DFT results

## MnSe (manganese selenide) (space group R32)
PBE results
total spin moment per formula unit: 0.00 μB